{"compound": "(NH4)2NbOF5", "space_group": "C2/c", "method": "r2SCAN+rVV10 shifted to the HSE06 gap", "long-wavelength refractive index": 1.57, "ion-clamped dielectric constant": 2.48, "RI at 589 nm": 1.59, "long-wavelength refractive-index anisotropy": 0.129, "birefringence at 589 nm": 0.138, "Abbe's number": 57}
{"compound": "CdMn2SnO6", "space_group": "R3", "method": "r2SCAN+U shifted to the HSE06 gap", "long-wavelength refractive index": 2.56, "ion-clamped dielectric constant": 6.54, "RI at 589 nm": 3.58, "long-wavelength refractive-index anisotropy": 0.034, "birefringence at 589 nm": 0.507, "direct absorption onset at α = 1 μm⁻¹ [eV]": 1.84}
{"compound": "CuFeBr4", "space_group": "C2221", "method": "r2SCAN+U+rVV10 shifted to the HSE06 gap", "long-wavelength refractive index": 2.26, "ion-clamped dielectric constant": 5.11, "RI at 589 nm": 2.98, "long-wavelength refractive-index anisotropy": 0.094, "birefringence at 589 nm": 0.036, "direct absorption onset at α = 1 μm⁻¹ [eV]": 2.02}
{"compound": "AgAlSiO4", "space_group": "I-4", "method": "r2SCAN shifted to the HSE06 gap", "long-wavelength refractive index": 1.64, "ion-clamped dielectric constant": 2.70, "RI at 589 nm": 1.66, "long-wavelength refractive-index anisotropy": 0.003, "birefringence at 589 nm": 0.003, "Abbe's number": 56}
{"compound": "RaGd2PtO5", "space_group": "P4/mbm", "method": "r2SCAN shifted to the HSE06 gap", "long-wavelength refractive index": 2.22, "ion-clamped dielectric constant": 4.94, "RI at 589 nm": 2.28, "long-wavelength refractive-index anisotropy": 0.047, "birefringence at 589 nm": 0.058, "Abbe's number": 28}
{"compound": "K2YPuTe4", "space_group": "P2/m", "method": "r2SCAN+rVV10 shifted to the HSE06 gap", "long-wavelength refractive index": 2.40, "ion-clamped dielectric constant": 5.77, "RI at 589 nm": 2.63, "long-wavelength refractive-index anisotropy": 0.194, "birefringence at 589 nm": 0.328, "direct absorption onset at α = 1 μm⁻¹ [eV]": 2.46}
{"compound": "Cs7O2Br3", "space_group": "I4/mmm", "method": "r2SCAN+rVV10 shifted to the HSE06 gap", "long-wavelength refractive index": 1.70, "ion-clamped dielectric constant": 2.89, "RI at 589 nm": 1.75, "long-wavelength refractive-index anisotropy": 0.040, "birefringence at 589 nm": 0.074, "direct absorption onset at α = 1 μm⁻¹ [eV]": 3.19}
{"compound": "CsMg2Zn2P3", "space_group": "P-4m2", "method": "r2SCAN shifted to the HSE06 gap", "long-wavelength refractive index": 2.71, "ion-clamped dielectric constant": 7.33, "RI at 589 nm": 3.02, "long-wavelength refractive-index anisotropy": 0.071, "birefringence at 589 nm": 0.114, "direct absorption onset at α = 1 μm⁻¹ [eV]": 2.37}